{"formula": "sodium vanadium selenide (Na₃VSe₄)", "sg": "I4̄3m", "xc": "PBEsol", "lowest optical phonon at the zone centre (negative if imaginary) [cm⁻¹]": 77.25}
{"formula": "AlB2-type TaB₂", "case": "-3% biaxial strain in the (11-20) plane", "xc": "PBE", "computed band gap [eV]": 0.00, "experiment": "unstrained TaB2 (P6/mmm): band gap 0 eV (metallic, no gap)"}
{"formula": "rucklidgeite (PbBi₂Te₄)", "case": "nanosheet, 2 layers", "xc": "r2SCAN+rVV10", "cleavage energy [J/m²]": 0.30}
{"formula": "cesium sodium bismuth chloride (Cs₂NaBiCl₆)", "sg": "I4/m", "xc": "r2SCAN+rVV10", "density [g/cm³]": 3.78, "energy above competing phases [meV/atom]": -12, "cohesive energy [eV/atom]": 3.25}